Task: estimate the DFT (r2SCAN) result for ZnMg4Ca (No. 51).
Answer: width of hyperbolic range 0.00 eV and mean interband ε2 from 800 to 2500 nm 44

Task: estimate the DFT (r2SCAN) result for Zr4N (Cmce).
Answer: rms displacement along one axis at 298 K (Zr) 0.069 Å and rms displacement along one axis at 298 K (N) 0.070 Å

Q: What does DFT (r2SCAN) give for a (311)-oriented BiCa2O4 surface (No. 227) (terminated by O (out of 4 O) over a half layer of Ca, 3 O (out of 4 O) and Bi)?
A: The filled surface states above valence top is 0.15 eV and the tensile surface stress averaged over directions is 0.2 N/m.

Q: What does DFT-PBEsol give for LaAuO2 (R-3m) (+1.5% biaxial strain in the (0001) plane, other dimensions held)?
A: The lowest optical phonon at the zone centre (negative if imaginary) is 80.83 cm⁻¹.

Q: What does r2SCAN shifted to the HSE06 gap + spin-orbit coupling give for IrTl3F6 (No. 71)?
A: The onset of direct absorption at 1 per μm is 2.92 eV, the calculated onset above band gap is 0.11 eV, the onset of direct absorption at 10 per μm is 5.71 eV, the direct absorption at 589 nm is 0.00 per μm and the efficiency of an ideal solar cell 0.5 μm thick by direct absorption is 5.3 %.

Task: estimate the PET-OMat-S (machine-learned potential) result for ordered Ba2Sn0.5Ge0.5Bi2 (No. 8).
Answer: formation energy -0.66 eV/atom

Q: What does DFT (r2SCAN) give for Ga5Er3 (No. 62)?
A: The formation energy is -0.73 eV/atom.

Q: What does DFT (r2SCAN) give for Sc3NbRu4 (I4/mmm)?
A: The volume is 16.1 Å³/atom.